Simulation summary

At the DFT-r2SCAN level, Fe₃Pd₃Pt₂ [Pmmm] shows an energy above the convex hull of 16 meV atom⁻¹, a cohesive energy per atom of 4.94 eV per atom, a Fermi-level density of states of 0.53 per eV per atom, a bare electronic specific heat coefficient γ of 9.92 mJ/(mol K²), a mass density of 12.86 g/cm3 and a formation enthalpy with spin-orbit coupling of -0.225 eV per atom.

At the DFT-r2SCAN level, IrAu3Zn4 [P4/mmm] shows an energy above the convex hull of 14 meV atom⁻¹, a cohesive energy per atom of 3.14 eV per atom, a Fermi-level density of states of 0.24 per eV per atom, a bare electronic specific heat coefficient γ of 4.48 mJ/(mol K²), a mass density of 14.41 g/cm3 and a formation enthalpy with spin-orbit coupling of -0.228 eV per atom.

At the r2SCAN+rVV10 level, KAg₃Cl₆ [Cmmm] shows an energy above the convex hull of 34 meV atom⁻¹, a cohesive energy per atom of 2.78 eV per atom, a Fermi-level density of states of 0.35 per eV per atom, a bare electronic specific heat coefficient γ of 8.3 mJ/(mol K²) and a mass density of 3.81 g/cm3.

According to r2SCAN+rVV10, Y₂ScZrSb₂ [Immm] has an energy above the convex hull of 27 meV atom⁻¹, a cohesive energy per atom of 5.05 eV per atom, a Fermi-level density of states of 0.76 per eV per atom, a bare electronic specific heat coefficient γ of 10.80 mJ/(mol K²), a mass density of 6.05 g/cm3 and a formation enthalpy with spin-orbit coupling of -0.974 eV per atom.

According to DFT-r2SCAN, HfTi4In [Cmmm] has an energy above the convex hull of 45 meV atom⁻¹, a cohesive energy per atom of 4.67 eV per atom, a Fermi-level density of states of 0.91 per eV per atom, a bare electronic specific heat coefficient γ of 12.90 mJ/(mol K²), a mass density of 7.14 g/cm3 and a formation enthalpy with spin-orbit coupling of -0.093 eV per atom.

At the DFT-r2SCAN level, Ba₅IrIn [C2/c] shows an energy above the convex hull of 51 meV atom⁻¹, a cohesive energy per atom of 3.09 eV per atom, a Fermi-level density of states of 0.74 per eV per atom, a bare electronic specific heat coefficient γ of 12.18 mJ/(mol K²), a mass density of 4.86 g/cm3 and a formation enthalpy with spin-orbit coupling of -0.252 eV per atom.

At the DFT-r2SCAN level, TiTaPt₂ [Cmmm] shows an energy above the convex hull of 19 meV atom⁻¹, a cohesive energy per atom of 6.83 eV per atom, a Fermi-level density of states of 0.50 per eV per atom, a bare electronic specific heat coefficient γ of 4.68 mJ/(mol K²), a mass density of 16.3 g/cm3 and a formation enthalpy with spin-orbit coupling of -0.826 eV per atom.

At the DFT-r2SCAN level, Pd₂AgAl₃ [P4/mmm] shows an energy above the convex hull of 62 meV atom⁻¹, a cohesive energy per atom of 4.25 eV per atom, a Fermi-level density of states of 0.24 per eV per atom, a bare electronic specific heat coefficient γ of 3.42 mJ/(mol K²) and a mass density of 7.51 g/cm3.

At the DFT-r2SCAN level, NbRu₄Sn₃ [I4/mmm] shows an energy above the convex hull of 58 meV atom⁻¹, a cohesive energy per atom of 5.35 eV per atom, a Fermi-level density of states of 0.32 per eV per atom, a bare electronic specific heat coefficient γ of 6.00 mJ/(mol K²), a mass density of 10.87 g/cm3 and a formation enthalpy with spin-orbit coupling of -0.169 eV per atom.

At the DFT-r2SCAN level, Sc₂Ti₄Cu₃N₃ [C2/c] shows an energy above the convex hull of 78 meV atom⁻¹, a cohesive energy per atom of 5.49 eV per atom, a Fermi-level density of states of 0.65 per eV per atom, a bare electronic specific heat coefficient γ of 18.4 mJ/(mol K²) and a mass density of 5.50 g/cm3.

At the DFT-r2SCAN level, Mn2NbAl [P4/mmm] shows an energy above the convex hull of 58 meV atom⁻¹, a cohesive energy per atom of 4.30 eV per atom, a Fermi-level density of states of 0.54 per eV per atom, a bare electronic specific heat coefficient γ of 5.04 mJ/(mol K²) and a mass density of 6.43 g/cm3.

At the DFT-r2SCAN level, Zr₄InC₂Se [P6̄m2] shows an energy above the convex hull of 3 meV atom⁻¹, a cohesive energy per atom of 6.47 eV per atom, a Fermi-level density of states of 0.18 per eV per atom, a bare electronic specific heat coefficient γ of 3.44 mJ/(mol K²) and a mass density of 6.92 g/cm3.

According to DFT-r2SCAN, Y4Sn2Ge [C2/m] has an energy above the convex hull of 94 meV atom⁻¹, a cohesive energy per atom of 4.68 eV per atom, a Fermi-level density of states of 0.48 per eV per atom, a bare electronic specific heat coefficient γ of 7.91 mJ/(mol K²), a mass density of 5.69 g/cm3 and a formation enthalpy with spin-orbit coupling of -0.836 eV per atom.

According to DFT-r2SCAN, Li₃MnPu₂S₆ [C2/m] has an energy above the convex hull of 14 meV atom⁻¹, a cohesive energy per atom of 4.34 eV per atom, a Fermi-level density of states of 0.48 per eV per atom, a bare electronic specific heat coefficient γ of 13.6 mJ/(mol K²), a mass density of 5.28 g/cm3 and a formation enthalpy with spin-orbit coupling of -1.661 eV per atom.

According to DFT-r2SCAN, TiV₁₂Mo₆ [P1̄] has an energy above the convex hull of 26 meV atom⁻¹, a cohesive energy per atom of 5.05 eV per atom, a Fermi-level density of states of 1.05 per eV per atom, a bare electronic specific heat coefficient γ of 46.9 mJ/(mol K²) and a mass density of 7.63 g/cm3.

According to DFT-r2SCAN, V₂CoPt₈ [C2/m] has an energy above the convex hull of 61 meV atom⁻¹, a cohesive energy per atom of 5.78 eV per atom, a Fermi-level density of states of 0.78 per eV per atom, a bare electronic specific heat coefficient γ of 20.1 mJ/(mol K²), a mass density of 17.75 g/cm3 and a formation enthalpy with spin-orbit coupling of -0.354 eV per atom.

At the DFT-r2SCAN level, EuGeTeO₆ [P312] shows an energy above the convex hull of 30 meV atom⁻¹, a cohesive energy per atom of 4.77 eV per atom, a Fermi-level density of states of 0.37 per eV per atom, a bare electronic specific heat coefficient γ of 7.92 mJ/(mol K²), a mass density of 6.19 g/cm3 and a formation enthalpy with spin-orbit coupling of -1.940 eV per atom.

According to DFT-r2SCAN, Pd2CuZn [Fm-3m] has an energy above the convex hull of 0.0 meV atom⁻¹, a cohesive energy per atom of 3.81 eV per atom, a Fermi-level density of states of 0.16 per eV per atom, a bare electronic specific heat coefficient γ of 1.48 mJ/(mol K²) and a mass density of 10.51 g/cm3.

At the DFT-r2SCAN level, FeSiB [C2/m] shows an energy above the convex hull of 58 meV atom⁻¹, a cohesive energy per atom of 5.35 eV per atom, a Fermi-level density of states of 0.09 per eV per atom, a bare electronic specific heat coefficient γ of 0.66 mJ/(mol K²) and a mass density of 5.25 g/cm3.

At the DFT-r2SCAN level, CaLa₅Y₄ [P4/mmm] shows an energy above the convex hull of 22 meV atom⁻¹, a cohesive energy per atom of 3.80 eV per atom, a Fermi-level density of states of 0.93 per eV per atom, a bare electronic specific heat coefficient γ of 21.9 mJ/(mol K²) and a mass density of 4.88 g/cm3.

At the DFT-r2SCAN level, Y₂MgNi₃Ge₄ [P4̄m2] shows an energy above the convex hull of 33 meV atom⁻¹, a cohesive energy per atom of 4.60 eV per atom, a Fermi-level density of states of 0.36 per eV per atom, a bare electronic specific heat coefficient γ of 8.5 mJ/(mol K²) and a mass density of 6.61 g/cm3.

At the DFT-r2SCAN level, NbCoNiGa [F-43m] shows an energy above the convex hull of 63 meV atom⁻¹, a cohesive energy per atom of 4.97 eV per atom, a Fermi-level density of states of 0.52 per eV per atom, a bare electronic specific heat coefficient γ of 4.88 mJ/(mol K²) and a mass density of 8.84 g/cm3.

At the DFT-r2SCAN level, Hf2VAuC [P4/mmm] shows an energy above the convex hull of 46 meV atom⁻¹, a cohesive energy per atom of 6.32 eV per atom, a Fermi-level density of states of 0.35 per eV per atom, a bare electronic specific heat coefficient γ of 4.15 mJ/(mol K²), a mass density of 12.78 g/cm3 and a formation enthalpy with spin-orbit coupling of -0.653 eV per atom.

At the DFT-r2SCAN level, Ni₈Sn₂Ge [Immm] shows an energy above the convex hull of 94 meV atom⁻¹, a cohesive energy per atom of 4.42 eV per atom, a Fermi-level density of states of 0.56 per eV per atom, a bare electronic specific heat coefficient γ of 14.6 mJ/(mol K²), a mass density of 9.15 g/cm3 and a formation enthalpy with spin-orbit coupling of -0.092 eV per atom.

At the DFT-r2SCAN level, Ba₂Ir₄Sn₃Sb [P4̄m2] shows an energy above the convex hull of 59 meV atom⁻¹, a cohesive energy per atom of 5.00 eV per atom, a Fermi-level density of states of 0.54 per eV per atom, a bare electronic specific heat coefficient γ of 12.6 mJ/(mol K²), a mass density of 10.87 g/cm3 and a formation enthalpy with spin-orbit coupling of -0.489 eV per atom.

At the DFT-r2SCAN level, G-phase Ti₆Ni₇Al₁₆ shows an energy above the convex hull of 0.0 meV atom⁻¹, a cohesive energy per atom of 4.68 eV per atom, a Fermi-level density of states of 0.35 per eV per atom, a bare electronic specific heat coefficient γ of 24.1 mJ/(mol K²) and a mass density of 4.64 g/cm3.

At the DFT-r2SCAN level, MgPd2Zn [P4/mmm] shows an energy above the convex hull of 14 meV atom⁻¹, a cohesive energy per atom of 3.50 eV per atom, a Fermi-level density of states of 0.23 per eV per atom, a bare electronic specific heat coefficient γ of 2.16 mJ/(mol K²) and a mass density of 8.50 g/cm3.

At the DFT-r2SCAN level, Ba₂N₂F [C2/c] shows an energy above the convex hull of 15 meV atom⁻¹, a cohesive energy per atom of 4.61 eV per atom, a Fermi-level density of states of 0.36 per eV per atom, a bare electronic specific heat coefficient γ of 4.25 mJ/(mol K²) and a mass density of 5.39 g/cm3.

At the DFT-r2SCAN level, Ca₂GaTcO₆ [P2₁/c] shows an energy above the convex hull of 18 meV atom⁻¹, a cohesive energy per atom of 5.49 eV per atom, a Fermi-level density of states of 0.20 per eV per atom, a bare electronic specific heat coefficient γ of 4.8 mJ/(mol K²) and a mass density of 5.11 g/cm3.

According to DFT-r2SCAN, Sc₄FeGa₃ [P4/mmm] has an energy above the convex hull of 77 meV atom⁻¹, a cohesive energy per atom of 4.16 eV per atom, a Fermi-level density of states of 0.56 per eV per atom, a bare electronic specific heat coefficient γ of 10.48 mJ/(mol K²) and a mass density of 5.10 g/cm3.

According to r2SCAN+rVV10, La₄RuSeS₂ [P2/m] has an energy above the convex hull of 67 meV atom⁻¹, a cohesive energy per atom of 5.85 eV per atom, a Fermi-level density of states of 0.69 per eV per atom, a bare electronic specific heat coefficient γ of 12.96 mJ/(mol K²) and a mass density of 6.20 g/cm3.

At the DFT-r2SCAN level, SrYMg₂ [P4/mmm] shows an energy above the convex hull of 35 meV atom⁻¹, a cohesive energy per atom of 2.40 eV per atom, a Fermi-level density of states of 0.85 per eV per atom, a bare electronic specific heat coefficient γ of 8.00 mJ/(mol K²) and a mass density of 2.93 g/cm3.